Calculated properties

Mg2Sc3VS8 (space group R-3m)
functional: r2SCAN shifted to the HSE06 gap
n(0): 2.36
high-frequency dielectric constant ε_∞: 5.55
RI at 589 nm: 2.53
long-wavelength Δn: 0.068
double refraction for 589 nm light: 0.148
direct absorption edge (α = 1 μm⁻¹): 2.29 eV

Tl3Sc2UTe6 (space group C2/m)
functional: r2SCAN+rVV10
splitting between the top valence band and the next same-spin band: 0.00 eV

LaFBrI (space group R3m), S substituting for I, 1 in 7
functional: rVV10
remark: doubtful: the moment doesn't fit the electron count, so bands are partly filled on this k-mesh
total spin magnetic moment of the cell: 0.531 μB
maximum spin magnetic moment on a single atom: 0.246 μB

9R-BaRuO3 (space group R-3m)
functional: r2SCAN+rVV10
remark: the same as without the splitting, since it is a metal in r²SCAN+rVV10
highest zone-center phonon frequency with LO-TO splitting: 643 1/cm

Sc4Zn3Ga (space group R-3m)
functional: DFT (r2SCAN)
DOS at the Fermi level: 0.75 per eV per atom

TiV14Mo (space group Cmmm)
functional: DFT (r2SCAN)
Mo quadrupolar coupling magnitude: 1.21 MHz
highest-frequency Mo NQR line: 0.350 MHz

CaLaIr (space group P3m1)
functional: DFT (r2SCAN)
lowest optical-branch frequency at the BZ center (negative for an imaginary mode): 85.56 1/cm

C7H7CoNO6 (space group C2/c)
functional: r2SCAN+rVV10
average atomic basin volume of nitrogen from Bader analysis: 12.8 Å³
average atomic basin volume of hydrogen from Bader analysis: 3.1 Å³
average atomic basin volume of cobalt from Bader analysis: 9.4 Å³
average atomic basin volume of carbon from Bader analysis: 8.4 Å³
average atomic basin volume of oxygen from Bader analysis: 15.8 Å³

Be2GeSiP4 (space group I-4)
functional: r2SCAN + spin-orbit coupling
thermoelectric power of the undoped crystal at 600 K: 40 uV/K
thermoelectric power of the undoped crystal at 900 K: 97 uV/K

Ho3AsSeS (space group Imm2)
functional: r2SCAN+rVV10
width of the transparency window above the lowest plasmon: 0.03 eV
hyperbolic bandwidth: 0.00 eV
CIELAB chroma C*_ab: 40
CIELAB lightness: 46
CIELAB a*: 40
b* value: -4

HgSn3SbAs (space group P2_1/m)
functional: r2SCAN+rVV10
E_form: 0.0 eV per atom

Hg2Mg5S4Se3 (space group R3m)
functional: HSEsol
computed E_gap: 1.1 eV

Ca2LaAg (space group P4mm)
functional: DFT (r2SCAN)
volume magnetization μ_0M: 0.061 T
electron spin polarisation at ε_F: -5 %

Ti2SiCrC4 (space group P3m1)
functional: DFT (PBEsol)
total magnetic moment per atom: 0.2 μ_B/atom

ruthenium trioxide (RuO3) (space group P6_322)
functional: DFT (r2SCAN)
C11: 274 GPa
C12: 105 GPa
C13: 126 GPa
C33: 334 GPa
C44: 181 GPa

NaCu3Sb2 (space group C2/m)
functional: DFT (r2SCAN)
mass density: 6.28 g/cm^3
signed distance to the hull of all other phases (positive above): 41 meV/atom
E_coh: 3.09 eV per atom
DOS at E_F: 0.28 per eV per atom

filled skutterudite EuOs4Sb12
functional: revPBE+D3
longitudinal sound velocity: 4.28 km/s
transverse sound velocity: 2.27 km/s
θ_D: 261 K
measured: Debye temperature 304 K (filled skutterudite, single crystal, calorimetric, with separate Einstein mode)

Ga2SbOCl7 (space group P2_1/m)
functional: r2SCAN+rVV10
effective hole mass parallel to b: 2.4 m₀
m_h at 9° to [100]: 2.5 m₀
valence-band hole effective mass at an angle of 9° to the reciprocal axis c*: 15 m₀

Pb2NbO2(SeO3)2Cl (space group P2_1), using the r²SCAN-relaxed structure
functional: HLE17
computed E_gap: 2.5 eV
measured: Pb2NbO2(SeO3)2Cl (monoclinic): band gap 3.67 eV

K5SbO4Br2 (space group Amm2)
functional: r2SCAN+rVV10
energy above hull (E_hull): 83 meV/atom
E_coh: 3.58 eV per atom
mass density: 3.15 g/cm^3
formation energy with SOC: -1.765 eV per atom

ScNi2Pd4 (space group Cmmm), double counting: fixed, bands: pbesol, kelvin: 600
functional: PBEsol+DMFT at 600 K with a fixed double counting
percentage of magnetic-ion-derived states at the poorer edge of the DMFT gap E_g, reported as 0 if E_g is zero or set by a wide band: 0.00 %

AlICl6 (space group P2_1), Be_{Al}
functional: hybrid DFT (HSE06)
remark: further charges may be stable
(0/-1) CTL above the VBM: 1.14 eV
(0/-1) CTL below the CBM: 2.28 eV

K3Pr2HoO6 (space group C2/m)
functional: r2SCAN shifted to the HSE06 gap
refractive index at 589 nm normal to the ab plane: 1.80
refractive index along the a axis at 589 nm: 1.90
real part of the refractive index for E ∥ b at 589 nm: 1.90

chromium diarsenide (CrAs2) (space group Pnnm)
functional: DFT (r2SCAN)
Pugh's ratio B/G: 1.41
P-wave velocity V_P: 5.45 km/s
transverse speed of sound: 3.30 km/s
average acoustic velocity: 3.64 km/s
θ_D: 416 K
κ_min: 0.98 W m⁻¹ K⁻¹

CsRbNiCl4 (space group P2_1/m)
functional: r2SCAN+U+rVV10
Cs 5p PDOS per atom integrated over occupied states: 6.0
band center ε_5p − E_VBM of occupied Cs states: -6.23 eV
Rb 4p PDOS per atom integrated over occupied states: 6.0
band center ε_4p − E_VBM of occupied Rb states: -8.78 eV
Ni 3d PDOS per atom integrated over occupied states: 8.2
band center ε_3d − E_VBM of occupied Ni states: -3.18 eV

Ca2P2Se6 (space group R-3)
functional: r2SCAN+rVV10
P 3p PDOS per atom integrated over occupied states: 3.0
Se 4p PDOS per atom integrated over occupied states: 4.7
band center ε_4p − E_VBM of occupied Se states: -1.56 eV

SrInIrO6 (space group P-31c)
functional: DFT (r2SCAN)
Pugh's ratio B/G: 2.50
P-wave velocity V_P: 4.66 km/s
transverse speed of sound: 2.38 km/s
average acoustic velocity: 2.67 km/s
θ_D: 324 K
κ_min: 0.87 W m⁻¹ K⁻¹

LaCu2GaGe (space group P4/nmm)
functional: DFT (r2SCAN)
principal EFG component V_zz at the La site: 6.07 ×10²¹ V/m²
(V_xx − V_yy)/V_zz at the La site: 0.00
La quadrupolar coupling magnitude: 30.2 MHz
highest-frequency La NQR line: 6.48 MHz
principal EFG component V_zz at the Ga site: -5.86 ×10²¹ V/m²
(V_xx − V_yy)/V_zz at the Ga site: 0.00

Fe3Pt6MnNi2 (space group C2/m)
functional: DFT (PBEsol)
remark: not the ground state
total magnetic moment per atom: 1.3 μ_B/atom

Hf3VS8 (space group C2/m)
functional: r2SCAN+rVV10
on-site magnetic moment m_V: 1.06 μB

BaBiO(AsO4) (space group P-1)
functional: hybrid DFT (HSE06)
computed smallest direct band-gap energy E_g,dir: 4.75 eV
computed band gap with SOC: 4.41 eV
computed direct band gap with SOC: 4.41 eV

Be2Si2As3P (space group C2)
functional: hybrid DFT (HSE06)
computed smallest direct band-gap energy E_g,dir: 1.66 eV
computed band gap with SOC: 1.51 eV
mass density: 3.75 g/cm^3
signed distance to the hull of all other phases (positive above): 4 meV/atom